Compound  Space group  Theory  Result
Nb3MoO8  Cm  r2SCAN+U  net moment 0.00 μB per formula unit
AlB3C3  Pnma  r²SCAN  magnetic moment 0.00 μB/formula unit